Simulation summary

Within PBEsol+DMFT, Ba$_{2}$MnO$_{2}$Cl$_{2}$ (space group I4/mmm) (on the lattice of Sr2MnO2Cl2) is found to have a max. long-lived d moment (PM state) of 4.785 μ_B and a max. d-shell μ$_{inst}$ of 4.807 μ_B.
V$_{5}$Ru (space group Cmmm) was studied in PBEsol+DMFT, where its max. long-lived d moment (PM state) equals 0.300 μ_B, its max. d-shell μ$_{inst}$ equals 1.896 μ_B and its mass enhancement factor equals 1.278.
CrRh2Te4 (space group C2/m) was studied in PBEsol+DMFT, where its max. long-lived d moment (PM state) equals 3.513 μ_B and its max. d-shell μ$_{inst}$ equals 3.726 μ_B.
CoNi2Ga (space group P4/mmm) (-2% uniaxial strain along [001]) was studied in PBEsol+DMFT, where its max. long-lived d moment (PM state) equals 1.248 μ_B, its max. d-shell μ$_{inst}$ equals 1.696 μ_B and its mass enhancement factor equals 3.344.
Ta5MoCN5 (space group P3m1, #156) was studied in PBEsol+DMFT, where its max. long-lived d moment (PM state) equals 0.022 μ_B, its max. d-shell μ$_{inst}$ equals 1.677 μ_B and its mass enhancement factor equals 1.033.
RuIr$_{3}$Co$_{3}$ (space group P6$_{3}$/m) was studied in PBEsol+DMFT, where its max. long-lived d moment (PM state) equals 0.458 μ_B and its max. d-shell μ$_{inst}$ equals 1.569 μ_B.
Within PBEsol+DMFT, CrMn$_{2}$I$_{6}$ (space group C2/m) is found to have a max. long-lived d moment (PM state) of 4.877 μ_B and a max. d-shell μ$_{inst}$ of 4.889 μ_B.
WRuAl$_{2}$ (space group I4/mmm) was studied in PBEsol+DMFT, where its max. long-lived d moment (PM state) equals 0.116 μ_B, its max. d-shell μ$_{inst}$ equals 1.511 μ_B and its mass enhancement factor equals 1.089.